Computed values

| crystal | symmetry | case | theory | remark | result |
|---|---|---|---|---|---|
| rhombohedral neodymium oxide fluoride | R-3m | holes | HSE06 | - | Seebeck coefficient at 600 K (doping 1e+18 per cm³) 767 μV/K; Seebeck coefficient at 600 K (doping 1e+19 per cm³) 569 μV/K; Seebeck coefficient at 600 K (doping 1e+20 per cm³) 370 μV/K; Seebeck coefficient at 600 K (doping 1e+21 per cm³) 173 μV/K |
| GeSi2As3 | C2/m | holes | r2SCAN+SOC | The undoped crystal's own electrons and holes change the coefficient by 10 μV/K or more up to 10¹⁸ per cm³ at 900 K, and the second set's often at heavier doping and lower temperature too. Those values hang on the gap, and on giving electrons and holes the same relaxation time. r2SCAN usually makes a gap too narrow. HSE06 gives these bands a gap of 1.24 eV | Seebeck coefficient at 600 K (doping 1e+18 per cm³) 590 μV/K; Seebeck coefficient at 600 K (doping 1e+19 per cm³) 392 μV/K; Seebeck coefficient at 600 K (doping 1e+20 per cm³) 195 μV/K; Seebeck coefficient at 600 K (doping 1e+21 per cm³) 37 μV/K |
| AgCu2SbS4 | I-42m | holes | r2SCAN+SOC | The undoped crystal's own electrons and holes change the coefficient by 10 μV/K or more up to 10¹⁹ per cm³ at 300 K, up to 10²⁰ at 600 K and up to 10²⁰ at 900 K, and the second set's often at heavier doping and lower temperature too. Those values, of which some even have their sign reversed, hang on the gap, and on giving electrons and holes the same relaxation time. r2SCAN usually makes a gap too narrow. HSE06 gives these bands a gap of 0.72 eV | Seebeck coefficient at 600 K (doping 1e+18 per cm³) -32 μV/K; Seebeck coefficient at 600 K (doping 1e+19 per cm³) 45 μV/K; Seebeck coefficient at 600 K (doping 1e+20 per cm³) 238 μV/K; Seebeck coefficient at 600 K (doping 1e+21 per cm³) 123 μV/K |
| Cu2SnS3 | Cmc21 | holes | r2SCAN+SOC | The undoped crystal's own electrons and holes change the coefficient by 10 μV/K or more up to 10¹⁹ per cm³ at 300 K, up to 10²⁰ at 600 K and up to 10²⁰ at 900 K, and the second set's often at heavier doping and lower temperature too. Those values, of which some even have their sign reversed, hang on the gap, and on giving electrons and holes the same relaxation time. r2SCAN usually makes a gap too narrow. HSE06 gives these bands a gap of 0.70 eV | Seebeck coefficient at 600 K (doping 1e+18 per cm³) -65 μV/K; Seebeck coefficient at 600 K (doping 1e+19 per cm³) -21 μV/K; Seebeck coefficient at 600 K (doping 1e+20 per cm³) 226 μV/K; Seebeck coefficient at 600 K (doping 1e+21 per cm³) 140 μV/K |
| wurtzite BeS | P63mc | electrons | r2SCAN+SOC | - | Seebeck coefficient at 600 K (doping 1e+18 per cm³) -536 μV/K; Seebeck coefficient at 600 K (doping 1e+19 per cm³) -340 μV/K; Seebeck coefficient at 600 K (doping 1e+20 per cm³) -160 μV/K; Seebeck coefficient at 600 K (doping 1e+21 per cm³) -105 μV/K |
| stibnite (antimony(III) sulfide) | - | holes | HSE06+SOC | - | Seebeck coefficient at 600 K (doping 1e+18 per cm³) 639 μV/K; Seebeck coefficient at 600 K (doping 1e+19 per cm³) 443 μV/K; Seebeck coefficient at 600 K (doping 1e+20 per cm³) 261 μV/K; Seebeck coefficient at 600 K (doping 1e+21 per cm³) 118 μV/K |
| Y3Rh9Sn3Si2 | P-62m | holes | r2SCAN+SOC | The undoped crystal's own electrons and holes change the coefficient by 10 μV/K or more up to 10²¹ per cm³ at 300 K, up to 10²¹ at 600 K and up to 10²¹ at 900 K, and the second set's often at heavier doping and lower temperature too. Those values, of which some even have their sign reversed, hang on the overlap, and on giving electrons and holes the same relaxation time. HSE06 gives these bands no gap | Seebeck coefficient at 600 K (doping 1e+18 per cm³) -11 μV/K; Seebeck coefficient at 600 K (doping 1e+19 per cm³) -11 μV/K; Seebeck coefficient at 600 K (doping 1e+20 per cm³) -9 μV/K; Seebeck coefficient at 600 K (doping 1e+21 per cm³) 10 μV/K |
| Cu2MgSnTe4 | I-4 | holes | HSE06+SOC | - | Seebeck coefficient at 600 K (doping 1e+18 per cm³) 483 μV/K; Seebeck coefficient at 600 K (doping 1e+19 per cm³) 346 μV/K; Seebeck coefficient at 600 K (doping 1e+20 per cm³) 170 μV/K; Seebeck coefficient at 600 K (doping 1e+21 per cm³) 60 μV/K |
| iodine oxide trifluoride (IOF3) | P212121 | free carriers (electrons) | HSE06+SOC | - | Seebeck coefficient at 600 K (doping 1e+18 per cm³) -563 μV/K; Seebeck coefficient at 600 K (doping 1e+19 per cm³) -366 μV/K; Seebeck coefficient at 600 K (doping 1e+20 per cm³) -181 μV/K |
| Ag2CdSiSeS3 | Cm | holes | HSE06+SOC | - | Seebeck coefficient at 600 K (doping 1e+18 per cm³) 668 μV/K; Seebeck coefficient at 600 K (doping 1e+19 per cm³) 469 μV/K; Seebeck coefficient at 600 K (doping 1e+20 per cm³) 273 μV/K; Seebeck coefficient at 600 K (doping 1e+21 per cm³) 104 μV/K |
| CaMg2Bi2 | P-3m1 | holes | HSE06+SOC | - | Seebeck coefficient at 600 K (doping 1e+18 per cm³) 414 μV/K; Seebeck coefficient at 600 K (doping 1e+19 per cm³) 258 μV/K; Seebeck coefficient at 600 K (doping 1e+20 per cm³) 114 μV/K |
| Ag2CdGeTe2Se2 | C2 | holes | HSE06+SOC | - | Seebeck coefficient at 600 K (doping 1e+18 per cm³) 568 μV/K; Seebeck coefficient at 600 K (doping 1e+19 per cm³) 376 μV/K; Seebeck coefficient at 600 K (doping 1e+20 per cm³) 206 μV/K; Seebeck coefficient at 600 K (doping 1e+21 per cm³) 95 μV/K |
| Na8CeSi6O18 | R-3m | holes | r2SCAN+SOC | The holes are so heavy that they may hop rather than move in bands, which the calculation assumes | Seebeck coefficient at 600 K (doping 1e+18 per cm³) 817 μV/K; Seebeck coefficient at 600 K (doping 1e+19 per cm³) 619 μV/K; Seebeck coefficient at 600 K (doping 1e+20 per cm³) 420 μV/K; Seebeck coefficient at 600 K (doping 1e+21 per cm³) 224 μV/K |
| Ti2TeSe6 | C2/m | holes | r2SCAN+SOC | The undoped crystal's own electrons and holes change the coefficient by 10 μV/K or more up to 10¹⁹ per cm³ at 300 K, up to 10²⁰ at 600 K and up to 10²⁰ at 900 K, and the second set's often at heavier doping and lower temperature too. Those values hang on the gap, and on giving electrons and holes the same relaxation time. r2SCAN usually makes a gap too narrow. HSE06 gives these bands a gap of 0.38 eV | Seebeck coefficient at 600 K (doping 1e+18 per cm³) 10 μV/K; Seebeck coefficient at 600 K (doping 1e+19 per cm³) 29 μV/K; Seebeck coefficient at 600 K (doping 1e+20 per cm³) 112 μV/K; Seebeck coefficient at 600 K (doping 1e+21 per cm³) 65 μV/K |
| BaCuGaF6 | C2 | holes | HSE06+SOC | The holes are so heavy that they may hop rather than move in bands, which the calculation assumes | Seebeck coefficient at 600 K (doping 1e+18 per cm³) 806 μV/K; Seebeck coefficient at 600 K (doping 1e+19 per cm³) 607 μV/K; Seebeck coefficient at 600 K (doping 1e+20 per cm³) 408 μV/K; Seebeck coefficient at 600 K (doping 1e+21 per cm³) 205 μV/K |
| VFe4AlSi2 | R-3m | holes | r2SCAN+SOC | The undoped crystal's own electrons and holes change the coefficient by 10 μV/K or more up to 10¹⁸ per cm³ at 600 K and up to 10¹⁹ at 900 K, and the second set's often at heavier doping and lower temperature too. Those values hang on the gap, and on giving electrons and holes the same relaxation time | Seebeck coefficient at 600 K (doping 1e+18 per cm³) 512 μV/K; Seebeck coefficient at 600 K (doping 1e+19 per cm³) 442 μV/K; Seebeck coefficient at 600 K (doping 1e+20 per cm³) 254 μV/K; Seebeck coefficient at 600 K (doping 1e+21 per cm³) 108 μV/K |